Computed values

At the HSE06 level, the (0001) Co2Sn3 surface (P63/mmc) (d_slab = 18.9 Å) shows an E_vac − EF of 4.3 eV.
According to r2SCAN+rVV10, ThTe(110) covered by Sn(100) has a work of separation per unit area of 1.57 J/m², a shortest nearest-neighbour distance across the interface of 3.17 Å and an interfacial contact potential of 1.49 eV.
According to r2SCAN, PrRuSn (Pnma) has an imaginary part of the interband dielectric function at 3 eV of 14 and an imaginary part of the interband dielectric function at 5 eV of 9.3.
According to HSE06, AlAsO4 (Cmcm) (on the lattice of AlNbO4) has a calculated energy band gap of 4.0 eV.
At the PBEsol level, GaNPSb (P3m1) (using the GaAlNP cell parameters) shows a lowest zone-center optical phonon frequency (negative if imaginary) of -26.47 1/cm.
According to r2SCAN+rVV10, F6Zn (P-1) has a CBM effective mass of 1.90 m_e.
At the r2SCAN level, Sc2Ni3Ge (R-3m) shows an EFG tensor eigenvalue Vzz for Sc of -0.66 ×10²¹ V/m², an asymmetry parameter of the electric field gradient at Sc of 0.00, an abs(CQ) for Sc of 3.51 MHz, a highest nuclear quadrupole resonance frequency of scandium of 0.752 MHz, an EFG tensor eigenvalue Vzz for Ni of -1.71 ×10²¹ V/m² and an asymmetry parameter of the electric field gradient at Ni of 0.66.
At the r2SCAN level, CoIrRh2 (Cm) shows an average volume per atom of 13 A^3/atom.
According to TPSS, MoTa7 (Cmmm) (biaxial ε∥ = -2.4%, (010) plane) has a calculated energy band gap of 0.0 eV.
According to HSE06, ordered AlSb0.75As0.25 (Pm-3m) has an average volume per atom of 22 A^3/atom.
According to r2SCAN with HSE06 band edges, a Te vacancy defect in MgO6Sr2Te (C2/m) has a zero-phonon line (ZPL) for hole capture at q = +1 of 2.30 eV, a lattice relaxation energy for hole capture by the +1 charge state of 1.93 eV, an average phonon energy for hole capture in charge state +1 of 32 meV, a lower bound on the Huang–Rhys factor S for hole capture in charge state +1 of 59.9 and a classical hole capture barrier (q = +1) of 0.02 eV.
According to rev-vdW-DF2, SnNb2O6 (C2/c) has a formation energy of -2.5 eV atom⁻¹.
According to PBEsol, Cs2NbO3F (I4mm) (on the lattice of Rb2NbO3F) (remark: doubtful) has a CBM effective mass of 0.42 m_e.
At the r2SCAN level, CaRu3Ta2 (P4/mmm) shows an average Bader charge of Ca of 1.24 e, an average Bader charge of Ta of 1.34 e and an average Bader charge of Ru of -1.30 e.
According to HISS, Ga2AsSb (P3m1) (+2.4% uniaxial strain along [11-20]) has an average volume per atom of 26 A^3/atom.
According to r2SCAN, B4CrTm (Pbam) has an elastic shear modulus of 219 GPa, a Young modulus of 489 GPa, a Poisson's ratio (μ) of 0.12, a volumetric mass density of 7.66 g/cm³, a bulk modulus of 211 GPa and an elastic anisotropy index Aᵁ of 0.06.